rSCAN gives Pt3PdGe4 (Pm, no. 6) (remark: doubtful: it includes the strain energy of another functional's geometry) a PtGe–PdGe mixing energy (Pnma endmembers as reference) of -9.511 meV/atom.